Calculated properties

r²SCAN+rVV10 shifted to the HSE06 gap predicts that RbCuIrBr6 (C2) has an index of refraction for b-polarized light (589 nm) of 2.09, a 589 nm refractive index for polarization 13° off the c-axis of 1.96 and a principal refractive index at 589 nm (13° from a) of 2.20.
DFT-r2SCAN gives YPtIn5 (P4/mmm) an optical reflectivity R at 450 nm of 58 %, an optical reflectivity R at 550 nm of 63 %, an optical reflectivity R at 633 nm of 61 % and an optical reflectivity R at 650 nm of 60 %.